1. K2BaCu(NO2)6 (dipotassium barium hexanitrocuprate(II)) (space group Fmmm): r²SCAN+U magnetic moment per atom 0.05 μ_B/atom
2. AlHfIr2 (space group P4/mmm): r²SCAN shear modulus 110 GPa, elastic modulus 286 GPa, Poisson's coefficient ν 0.30, crystallographic density D_x 16 g cm⁻³, bulk modulus −V(∂P/∂V) 236 GPa, Ranganathan–Ostoja-Starzewski anisotropy index 0.25
3. RhMgF6 (space group P312): r²SCAN splitting between the top valence band and the next same-spin band 0.00 eV
4. RhPuAsH (space group P4/nmm): r²SCAN electric field gradient V_zz at Rh -1.73 ×10²¹ V/m², electric field gradient asymmetry η at the rhodium nucleus 0.74, electric field gradient V_zz at As 1.18 ×10²¹ V/m², electric field gradient asymmetry η at the arsenic nucleus 0.72, magnitude of the As quadrupole coupling constant 8.85 MHz, highest As NQR frequency 4.79 MHz
5. ordered Ni4Ga0.5Al0.5 (space group R-3m), H(i) defect: r²SCAN binding energy of an extra hydrogen atom to the host lattice 0.27 eV, partial atomic volume of a single added H atom 1.9 Å^3, M_tot(host cell + one H atom) − M_tot(host cell) -0.80 μB, drop in the cell's total magnetization with one H atom added 0.80 μB
6. CoMn2CrN (space group P4/mmm): r²SCAN magnetic moment per atom 1.19 μ_B/atom
7. SnS2 (stannic sulfide) (space group R-3m), at 600 K: r²SCAN+rVV10 phonon thermal conductivity 4.8 W/m-K, κ_L (isotopically pure) 4.9 W/m-K, lattice thermal conductivity at a grain size of 100 nm 3.7 W/m-K, thermal diffusivity α (lattice only) 2.8 mm²/s, isochoric heat capacity per unit volume 1.75 MJ/(m³ K), heat-capacity-weighted anharmonic linewidth-to-frequency ratio in percent 4.1
8. orthorhombic diruthenium trisilicide, C(Si) defect, site 8d at 0.13 0.4 0.4, in the growth that favours it most: r²SCAN with HSE06 band edges E_f(q = -4, E_F = E_VBM) 7.83 eV
9. InSb2S4Cl (space group C2/m), Vac(In) defect: HSE (remark: further charges may be stable) (+3/+2) triple donor level above the valence band 0.48 eV, (+3/+2) triple donor level below the conduction band 1.72 eV, (+2/+1) double donor level above the valence band 0.70 eV, (+2/+1) double donor level below the conduction band 1.50 eV, (+1/-3) transition level above the valence band 1.15 eV, (+1/-3) transition level below the conduction band 1.05 eV
10. VNiSe4 (space group Cm): r²SCAN+rVV10 bare plasma frequency ω_pl 2.41 eV, root mean square (RMS) electron velocity on the Fermi surface 3.36 ×10⁵ m/s, figure of merit ρ_0λ 31.4 ×10⁻¹⁶ Ω m², ω_p,min 1.92 eV, largest intraband plasma frequency 2.64 eV, product of resistivity and electron mean free path along the most favourable axis 24.3 ×10⁻¹⁶ Ω m²
11. Al2SSeTe (space group Cm), on the lattice of Ga2SSeTe: r²SCAN Hill shear modulus 20.14 GPa, Young's modulus (Voigt–Reuss–Hill average) 49.64 GPa, Poisson's ratio (Voigt–Reuss–Hill average) 0.232, polycrystalline longitudinal sound velocity 3.978 km/s, transverse wave speed c_T in a polycrystalline solid 2.349 km/s
12. layered lithium niobite, +0.8% biaxial strain in the (11-20) plane: PET-OMat-S (machine-learned potential) E_strained − E_unstrained 1.089 meV/atom, avg. in-plane stress (+ = tension) 2.161 GPa